{"compound": "Na2H2P2O7·6H2O", "space_group": "C2/c", "method": "r2SCAN+rVV10", "electrons per atom (filled shells, H 1s)": 0.4, "band centre from the valence band top (filled shells, H 1s) [eV]": -6.13, "electrons per atom (filled shells, P 3p)": 1.1, "band centre from the valence band top (filled shells, P 3p) [eV]": -5.00, "electrons per atom (filled shells, O 2p)": 5.0, "band centre from the valence band top (filled shells, O 2p) [eV]": -2.71}